We ran GGA-PBEsol on rubidium platinum sulfide (Rb2Pt3S4) (Fmmm) (biaxial ε_∥ = -1%, (001) plane) and found that its ε(0) is 10.3.
We ran r2SCAN+rVV10 on the Ta2N (0001)/MgAu (111) interface and found that its ideal work of separation is 3.24 J m⁻², its d_min (film–substrate) is 2.61 Å and its interfacial contact potential is 0.520 eV.
When SrLa2As2 (P4/mbm) is calculated with r2SCAN+rVV10, the mean atomic volume is 28.9 Å³/atom.
When beryllium-site magnesium (MgBe) in Be2N3P (Cmc21) (under the most favorable growth conditions for the defect) is calculated with r2SCAN with HSE06 band edges (remark: further charges may be stable), the charge-state +1 formation energy (E_F at the VB maximum) is 0.85 eV and the charge-state 0 formation energy (E_F at the VB maximum) is 1.19 eV.